DFT results

Calculations on the 121Sb Mössbauer spectrum of TlSb3S5 (space group P21/c) with r2SCAN+rVV10 yield a ⟨δ⟩ relative to InSb of -5.03 mm/s.
With r2SCAN with HSE06 band edges, we obtain for Se vacancy in MgZnSeS (space group R3m) a zero-phonon transition energy for electron capture by the q = +1 defect of 1.64 eV, an E_rel (e⁻ capture at q = +1) of 1.21 eV, an average vibrational quantum for electron capture by a centre of charge +1 of 13 meV, a lower bound on the HR factor for electron capture at charge +1 of 93.5 and a classical barrier for electron capture by multiphonon emission at a center of charge +1 of 0.04 eV.
Calculations on Gd5Sn3 (space group P63/mcm) with r²SCAN yield a Sn 5p orbital occupancy per atom of 3.1 and an E_F-referenced center of mass of the occupied Sn 5p partial DOS of -1.74 eV.
With r2SCAN with HSE06 band edges, we obtain for Fe on Cu's site in CuGaOS (space group P21/c) a number of unpaired spins in charge state +1 of 4 and a number of unpaired spins in charge state 0 of 3.
With r2SCAN+rVV10, we obtain for CoB(210) with a HfRu(110) overlayer a separation work of 4.40 J/m2, a shortest nearest-neighbor distance across the interface of 2.10 angstrom and a Φ(HfRu) − Φ(CoB) of -0.99 eV.
With r²SCAN, we obtain for TaZrC (space group C2/m, #12) a product of resistivity and electron mean free path along the least favourable axis of 20.5 ×10⁻¹⁶ Ω m².
With r2SCAN+rVV10 with HSE06 band edges, we obtain for F-43m AlP(110) on R-3m RbSmO2(10-14) (remark: 4f levels left out) a valence-band offset (AlP minus RbSmO2) of 1.84 eV and a conduction-band offset (AlP minus RbSmO2) of -0.782 eV.
Calculations on Os(0001) on Ta-ended Ta2N(0001) (ε-Fe2N structure) with r2SCAN+rVV10 yield an ideal work of separation (W_sep) of 6.71 J/m2, a work of adhesion (lesser of the work of separation and twice the metal surface energy) of 6.71 J/m2, a contact angle θ of 32.7 ° and an interface spacing of 2.20 angstrom.
Calculations on GaInIrCa (space group Cmc21, #36) with r²SCAN yield a formation energy per atom of -0.58 eV per atom.
Calculations on ZrBr (space group R-3m, #166) with r2SCAN+rVV10 yield a formation energy per atom of -1.18 eV per atom.
With r2SCAN+rVV10, we obtain for a-Ge26Sn5Se69 (remark: a learned potential made the glass; this method failed its lab check; its conductivities tend to be low) a 600 K thermal conductivity by the Allen-Feldman (AF) method of 0.149 W m⁻¹ K⁻¹.
Calculations on Pd4Sb (space group Cmmm, #65) with r²SCAN yield a minimum Pd–Sb interatomic distance of 2.62 angstrom.
Calculations on CoNiCuAl (space group P4mm) (on the lattice of RuNiCuAl) with r2SCAN+rVV10 yield a calculated band gap of 0.00 eV.
Calculations on Pd6LaB (space group R-3m, #166) with r²SCAN yield a real part of the dielectric constant at a wavelength of 633 nm of -0.51 and an ε″(633 nm) of 16.
With r2SCAN+U with the gap of HSE06, with independent particles, we obtain for CaCuO2 (space group Cmmm) a k_film(248 nm) of 0.68 and a 248 nm refractive index (RI) of the film of 2.24.
With r²SCAN, we obtain for AgSO4 (space group Pnma) a calculated minimum direct energy gap of 0.43 eV.
Calculations on CoY (space group R-3m, #166) with r2SCAN+rVV10 yield an imaginary part of the interband dielectric function at 0.5 eV of 34, an imaginary part of the interband dielectric function at 0.75 eV of 33, an imaginary part of the interband dielectric function at 1 eV of 34, an imaginary part of the interband dielectric function at 1.25 eV of 23, an imaginary part of the interband dielectric function at 1.5 eV of 20 and an imaginary part of the interband dielectric function at 2 eV of 16.
Calculations on IrTiBa (space group P4/nmm, #129) with r²SCAN yield an unscreened Drude plasma frequency ħω_p of 2.32 eV, a minimum unscreened plasma energy over polarizations of 1.10 eV, an energy of the lowest plasmon mode of 10.08 eV, a Q_LSP (−ε′/ε″) at 633 nm of 0.08, a solar absorptance of an opaque sample of 53 % and a luminous transmittance of a 10 nm thick film of 42 %.
Calculations on Cu4PtNb (space group F-43m, #216) with r²SCAN yield a volume-specific absorption cross-section σ_abs/V of a small sphere in H₂O (400–700 nm) of 11 μm²/μm³ and a volume-specific absorption cross-section σ_abs/V of a small sphere in H₂O (700–1350 nm) of 3.7 μm²/μm³.
With TPSSh, we obtain for 2H-BaNiO3 (space group P63/mmc) (-1% biaxial strain in the (11-20) plane) a calculated band gap of 2.56 eV.
With HSE06, we obtain for the H-H pair (H_i–H_i) in quartz (SiO2) (space group P3221, #154) (remark: H_i–H_i(+2) is lower with its parts further apart) a pairing energy (positive = bound) for H_i^{•} + H_i^{•} -> (H_i–H_i)^{••} of -1.15 eV.
Calculations on TiHfPtSe6 (space group P312) with r2SCAN+rVV10 (remark: without LO-TO splitting) yield a maximum zone-center phonon frequency (no LO-TO splitting) of 252 cm-1.
With r²SCAN, we obtain for Al8Rh4Y (space group I4/mmm, #139) an yttrium electric field gradient (V_zz) of 4.76 ×10²¹ V/m², an Y-site field-gradient asymmetry parameter of 0.00, a rhodium electric field gradient (V_zz) of -6.54 ×10²¹ V/m² and a Rh-site field-gradient asymmetry parameter of 0.28.
With HSE06, we obtain for AlAcN2 (space group P21/c, #14) a calculated band gap of 3.58 eV.